lithium silver fluoride (Li3Ag2F5) (Immm)
functional: PBE+D3(BJ)
remark: doubtful: it includes the strain energy of another functional's geometry
energy of formation: -2.03 eV per atom

nickel palladium oxide (Ni2PdO4) (P4/mmm)
functional: r2SCAN+U
energy of formation: -0.61 eV per atom

NiBe3 intermetallic (P4/mmm)
functional: r²SCAN
energy of formation: -0.27 eV per atom

tantalum molybdenum boride (Ta4Mo7B8) (Immm)
functional: PBE
energy of formation: -0.56 eV per atom

scandium aluminum nitride (ScAlN2) (R-3m)
functional: PET-OMat-S (machine-learned potential)
energy of formation: -1.54 eV per atom

WI3 (P63/mcm)
functional: r2SCAN+U
energy of formation: -0.23 eV per atom

MgMoPt intermetallic (F-43m)
functional: r²SCAN
energy of formation: -0.02 eV per atom

rubidium sodium phosphide (RbNaP3) (Fmmm)
functional: r²SCAN
energy of formation: -0.48 eV per atom

cesium gold arsenide (Cs2AuAs) (Fm-3m)
functional: PBE
energy of formation: 0.04 eV per atom

HfBeSi (P63/mmc)
functional: PBEsol
energy of formation: -0.70 eV per atom

RbBr2Cl (P4/mmm)
functional: r²SCAN
energy of formation: -1.10 eV per atom

Ba2SrHf2O7 (I4/mmm)
functional: PBE0
energy of formation: -3.33 eV per atom

TiSiC2 (P3m1)
functional: TPSS
energy of formation: -0.19 eV per atom

9R-BaGeO3 (R-3m)
functional: r²SCAN
energy of formation: -2.41 eV per atom

AlSeBr7 (R3m)
functional: r2SCAN+rVV10
energy of formation: -0.62 eV per atom

KCaIBr2 (Cmcm)
functional: r2SCAN+rVV10
energy of formation: -2.05 eV per atom

Sr2Zr2TeSe5 (P2_1/m)
functional: r2SCAN+D3
energy of formation: -1.81 eV per atom

cobalt phosphoselenide (Pmn2_1)
functional: PBEsol
energy of formation: -0.53 eV per atom

calcium cadmium phosphide (CaCd2P2) (P-3m1)
functional: HSEsol
energy of formation: -0.67 eV per atom

silver(I,III) oxide (Cccm)
functional: r2SCAN+rVV10
energy of formation: -0.17 eV per atom
lab value: Ag2O2 (P21/c): formation enthalpy -24.3 kJ/mol (single crystal, 298 K)

C15 ZrW2
functional: PBE
energy of formation: -0.14 eV per atom

Ca2SmIr2 intermetallic (C2/m)
functional: r²SCAN
energy of formation: -0.49 eV per atom

BeAl2SiN4 (I-4)
functional: HSE06
energy of formation: -1.37 eV per atom

calcium chromium selenide (CaCrSe4) (I4_1/amd)
functional: PBEsol
energy of formation: -0.61 eV per atom

cerium cobalt silicide (CeCo9Si4) (I4/mcm)
functional: r²SCAN
energy of formation: -0.39 eV per atom

MoW3 intermetallic (Fm-3m)
functional: PET-OMAD-S (machine-learned potential)
energy of formation: 0.00 eV per atom

beryllium gallium telluride (BeGa5Te6) (Cm)
functional: r²SCAN
energy of formation: -0.37 eV per atom

W2PtAl5 intermetallic (P4/mmm)
functional: PBE
remark: doubtful: it includes the strain energy of another functional's geometry
energy of formation: -0.15 eV per atom

lithium cobalt iron oxide (LiCoFeO3) (C2/m)
functional: r2SCAN+U
energy of formation: -1.65 eV per atom

lead tin fluoride (PbSnF6) (R-3)
functional: HSE06
energy of formation: -2.52 eV per atom

HfTaN2 (P-6m2)
functional: PBEsol
energy of formation: -1.54 eV per atom

cesium manganese vanadium oxide (CsMnVO4) (F-43m)
functional: r2SCAN+U
energy of formation: -2.32 eV per atom